Computed values

formula & space group & theory & result \\
\hline
Li$_{4}$SSe$_{3}$Sn$_{2}$Te$_{2}$ & P1 & HSE06 & unit cell volume 327.1 Å³; number of formula units Z 1 \\
Ca2Ga & C2/m & optB86b-vdW & unit cell volume (Z = 4) 380.0 Å³ \\
ordered ScNb$_{3}$As$_{0.5}$P$_{1.5}$ & Amm2 & PBEsol & unit cell volume (24 atoms) 394.7 Å³ \\
SSeZr & P3m1 & vdW-DF & unit cell volume 79.99 Å³; number of atoms in the cell 3 \\
Ru$_{11}$W & R32 & GFN1-xTB (tight binding) & unit cell volume (hexagonal axes, 36 atoms) 515.2 Å³ \\
Rb2KAlH6 & Fm-3m & r2SCAN & unit cell volume (Z = 4) 640.0 Å³ \\
AlO$_{8}$Te$_{2}$V & P2$_{1}$/c & HSE06+D3 & unit cell volume 601.0 Å³; number of atoms in the cell 48 \\
LiAgFe2O4 & P-3m1 & r2SCAN+U & unit cell volume (8 atoms) 86.24 Å³ \\